Calculated properties

According to r²SCAN, the N1 Sn3 Zr5 (11-20) surface (space group P63/mcm) has a work function φ of 4.45 eV. According to r²SCAN, Cd2 Cl2 Hg1 O2 (space group C2/m) has a V_zz at the Cd nucleus of 4.71 ×10²¹ V/m², a η_Q(Cd) of 0.32, a V_zz at the O nucleus of 10.5 ×10²¹ V/m², a η_Q(O) of 0.20, an unsigned quadrupole coupling constant (QCC) of O of 6.51 MHz and a highest-frequency O NQR line of 1.94 MHz. At the GGA-PBEsol level, Ag2 Cu1 P1 S4 (space group I-4) shows a frequency of the lowest Γ-point optical mode (negative values denote imaginary frequencies) of 16.76 cm^-1. According to r2SCAN+U+rVV10, Cr1 F5 (space group C2/c) has a V_zz at the Cr nucleus of -12.0 ×10²¹ V/m², a η_Q(Cr) of 0.25, an unsigned quadrupole coupling constant (QCC) of Cr of 43.4 MHz and a highest-frequency Cr NQR line of 21.9 MHz. According to r²SCAN, Fe3 Rh3 V2 (space group Pmmm) has an electronic density of states at the Fermi level N(E_F) of 0.75 per eV per atom. According to r²SCAN, Cs2Sn(IO3)6 (space group R-3) has an E above hull of 0.0 meV per atom, a cohesion energy of 3.08 eV/atom, a volumetric mass density of 5.05 g/cm³ and a SOC-corrected formation energy of -0.719 eV/atom. According to r²SCAN, Al2 Ca1 O6 Te1 (space group C2/c) has an aluminum 3p occupation number per atom of 0.7, a barycentre of the filled part of the Al 3p band referenced to the valence band edge E_v of -3.43 eV, a tellurium 5s occupation number per atom of 1.4, a barycentre of the filled part of the Te 5s band referenced to the valence band edge E_v of -8.31 eV, a tellurium 5p occupation number per atom of 1.8 and a barycentre of the filled part of the Te 5p band referenced to the valence band edge E_v of -4.75 eV. According to r2SCAN+rVV10, Cs2PdCl4 (space group P4/mmm) (at 300 K) has an ω at 50% κ_ph accumulation (100 nm grains) of 28 cm^-1 and an ω at 90% κ_ph accumulation (100 nm grains) of 56 cm^-1.